Calculated properties

CdI2-type silicon disulfide in P3̄m1, trigonal | HSE06+D3 | heat of formation: -0.7 eV per atom [experimental value: SiS2 (Ibam): formation enthalpy = -250.6 kJ/mol (298 K)]
In3AlAs4 in R3m | HSE06 | computed energy gap: 0.8 eV
cubic FeRh(110)/cubic PbSe(110) junction | r²SCAN+rVV10 (remark: this method failed a lab check: work of separation) | W_sep: 1.65 J m⁻²
Ga₄As₃Bi in P4̄3m, cubic | PBEsol+D3(BJ) | heat of formation: -0.1 eV per atom